DFT results

## tetragonal Sr3HfRuO7 [I4mm]
r2SCAN meta-GGA results
hull distance: 44 meV per atom
energy of cohesion: 6.01 eV/atom
D(E_F): 0.22 per eV per atom
bare Sommerfeld coefficient: 6.2 mJ/(mol K²)
density: 6.50 g cm⁻³
formation energy with SOC: -2.853 eV/atom

## YCoIrGe2 [I-4m2]
r2SCAN meta-GGA results
hull distance: 23 meV per atom
energy of cohesion: 5.43 eV/atom
D(E_F): 0.47 per eV per atom
bare Sommerfeld coefficient: 5.50 mJ/(mol K²)
density: 9.64 g cm⁻³
formation energy with SOC: -0.679 eV/atom

## rhombohedral NiTe [R-3m]
r2SCAN+rVV10 results
hull distance: 26 meV per atom
energy of cohesion: 3.89 eV/atom
D(E_F): 0.68 per eV per atom
bare Sommerfeld coefficient: 3.20 mJ/(mol K²)
density: 7.37 g cm⁻³
formation energy with SOC: -0.175 eV/atom
measured: NiTe (NiAs type, P63/mmc): density 8.37 g/cm³ (X-ray density, X-ray powder diffraction); NiTe (P63/mmc): cohesive energy 660 kJ/mol (heats of formation), formation enthalpy -38 kJ/mol, or -0.197 eV/atom (298 K)

## Y3NiRh2In3 [P-62m]
r2SCAN meta-GGA results
hull distance: 0.0 meV per atom
energy of cohesion: 4.65 eV/atom
D(E_F): 0.55 per eV per atom
bare Sommerfeld coefficient: 11.79 mJ/(mol K²)
density: 7.84 g cm⁻³

## tetragonal Sr2Pt4GeAs3 [P-4m2]
r2SCAN meta-GGA results
hull distance: 82 meV per atom
energy of cohesion: 4.71 eV/atom
D(E_F): 0.53 per eV per atom
bare Sommerfeld coefficient: 12.6 mJ/(mol K²)
density: 10.45 g cm⁻³
formation energy with SOC: -0.809 eV/atom

## Nb2Rh2In [P4/mbm]
r2SCAN meta-GGA results
hull distance: 46 meV per atom
energy of cohesion: 5.63 eV/atom
D(E_F): 0.55 per eV per atom
bare Sommerfeld coefficient: 6.50 mJ/(mol K²)
density: 9.82 g cm⁻³

## tetragonal Cu2AuGaS4 [I-42m]
r2SCAN meta-GGA results
hull distance: 94 meV per atom
energy of cohesion: 3.61 eV/atom
D(E_F): 0.75 per eV per atom
bare Sommerfeld coefficient: 14.08 mJ/(mol K²)
density: 5.67 g cm⁻³
formation energy with SOC: -0.379 eV/atom

## rhombohedral Sc2Co2Zn15 [R-3m]
r2SCAN meta-GGA results
hull distance: 46 meV per atom
energy of cohesion: 2.24 eV/atom
D(E_F): 0.32 per eV per atom
bare Sommerfeld coefficient: 14.4 mJ/(mol K²)
density: 7.16 g cm⁻³

## tetragonal RaYb2Mn2O7 [I4/mmm]
r2SCAN+U results
hull distance: 87 meV per atom
D(E_F): 0.81 per eV per atom
bare Sommerfeld coefficient: 22.8 mJ/(mol K²)
density: 8.80 g cm⁻³

## tetragonal NiRh4Ir4 [I4/mmm]
r2SCAN meta-GGA results
hull distance: 20 meV per atom
energy of cohesion: 6.11 eV/atom
D(E_F): 1.18 per eV per atom
bare Sommerfeld coefficient: 24.93 mJ/(mol K²)
density: 16.79 g cm⁻³
formation energy with SOC: -0.019 eV/atom

## hexagonal Ba2Mg12Ag7 [P-6]
r2SCAN meta-GGA results
hull distance: 34 meV per atom
energy of cohesion: 2.29 eV/atom
D(E_F): 0.38 per eV per atom
bare Sommerfeld coefficient: 18.7 mJ/(mol K²)
density: 4.54 g cm⁻³

## monoclinic PtV5Te12 [Cm]
r2SCAN+rVV10 results
hull distance: 107 meV per atom
energy of cohesion: 3.80 eV/atom
D(E_F): 0.45 per eV per atom
bare Sommerfeld coefficient: 19.1 mJ/(mol K²)
density: 6.95 g cm⁻³
formation energy with SOC: -0.416 eV/atom